Crystal & Space group & Method & Bulk modulus [GPa] \\
\hline
PdAgF$_{6}$ & Cc, monoclinic & r2SCAN & 44 \\
Hf$_{2}$PS$_{2}$ & R-3m, rhombohedral & rVV10 & 54 \\
molybdenum difluoride dioxide (MoO$_{2}$F$_{2}$) & Cmcm, orthorhombic & r2SCAN & 29 \\
MgTe & F-43m & r2SCAN & 38 \\